DFT results

Compound & Space group & Method & Result \\
\hline
Li$_2$NiO$_3$ & #12 & PET-OMat-S (machine-learned potential) & conventional cell volume (24 atoms) 194.6 Å³; volume per atom 8.110 Å³ \\
GdFeCo$_2$B$_2$ & #65 & DFT-r2SCAN & unit-cell volume 134.0 Å³; number of formula units Z 2; volume per atom 11.17 Å³ \\
Ag$_2$Pd$_3$Sn & #12 & PET-OMAD-S (machine-learned potential) & cell volume (Z = 2) 191.8 Å³ \\
TcPd$_9$CAs & #25 & DFT-r2SCAN & conventional cell volume 177.8 Å³; number of atoms in the cell 12 \\
Ce$_2$SbN & #166 & DFT-r2SCAN & volume of the conventional unit cell (hexagonal axes) 283.1 Å³; number of formula units Z 3 \\
Y$_2$Ni$_2$BiSb & #160 & DFT-PBEsol & volume of the conventional unit cell (hexagonal axes) 380.5 Å³; number of atoms in the cell 18 \\
In3GaAl2As6 & P3m1 & DFT-PBEsol & conventional cell volume (12 atoms) 306.0 Å³ \\
K$_3$AuSn$_4$ & #59 & DFT-r2SCAN & unit cell volume (Z = 2) 581.9 Å³; volume per atom 36.37 Å³ \\
Ba$_2$SrCaS$_4$ & #10 & AM05 & cell volume V 227.8 Å³; number of formula units Z 1 \\
Y2O2Se & P-3m1 & DFT-PBEsol & unit cell volume (5 atoms) 84.01 Å³ \\
SrGeN$_2$ & #14 & DFT-r2SCAN & volume of the conventional unit cell (Z = 4) 243.4 Å³ \\
InGa$_2$As$_3$ & #44 & PET-OMat-S (machine-learned potential) & unit cell volume 307.9 Å³; number of formula units Z 2; volume per atom 25.66 Å³ \\
SnPb2SeTe2 & P-3m1 & DFT-r2SCAN & unit cell volume (6 atoms) 193.0 Å³; volume per atom 32.17 Å³ \\
tetragonal strontium tin oxide & #140 & DFT-HSE06 & unit cell volume 264.7 Å³; number of formula units Z 4; volume per atom 13.23 Å³ \\
BaAlBO$_4$ & #82 & DFT-r2SCAN & unit-cell volume (Z = 2) 189.4 Å³ \\
TlSbO$_2$ & #57 & r2SCAN+rVV10 & unit cell volume (16 atoms) 330.2 Å³ \\
LuScPd & #141 & BEEF-vdW & conventional cell volume 1051 Å³; number of formula units Z 16 \\
ScGeTe$_3$ & #148 & r2SCAN+D4 & unit cell volume (hexagonal axes, 30 atoms) 942.0 Å³ \\
AlPS4 & P-42c & PBE+D3(BJ) & unit cell volume (Z = 2) 279.7 Å³; volume per atom 23.31 Å³ \\
La4YbSi3O13 & P63 & DFT-r2SCAN & unit-cell volume (42 atoms) 577.9 Å³ \\
Ti$_{10}$Mn$_8$FeRu & #139 & PET-OMat-S (machine-learned potential) & cell volume 537.2 Å³; number of atoms in the cell 40 \\
Pt$_3$Si$_4$ & #62 & DFT-r2SCAN & conventional cell volume (Z = 4) 442.4 Å³; volume per atom 15.80 Å³ \\
Ti$_2$Ta$_3$B$_6$ & #38 & DFT-r2SCAN & unit cell volume (Z = 2) 228.1 Å³; volume per atom 10.37 Å³ \\
Sc4HfAl2 & R-3m & r2SCAN+SOC & unit cell volume (hexagonal axes) 449.4 Å³; number of atoms in the cell 21 \\